First-principles data

[r²SCAN] lithium titanium telluride (LiTiTe2) [#164]: energy above hull = 1 meV/atom, cohesive energy = 3.68 eV/atom, states at Fermi level = 0.30 per eV per atom, unenhanced Sommerfeld coefficient = 2.84 mJ/(mol K²), density = 5.38 g/cm³, formation energy with spin-orbit coupling = -0.976 eV/atom
[r²SCAN] PrBi2O4Cl [#123]: isochoric heat capacity (50 K) = 49.6 J/(mol K), isochoric heat capacity (100 K) = 96.0 J/(mol K), isochoric heat capacity (200 K) = 148.8 J/(mol K), isochoric heat capacity (298 K) = 172.0 J/(mol K), isochoric heat capacity (600 K) = 192.0 J/(mol K), isochoric heat capacity (1000 K) = 196.8 J/(mol K)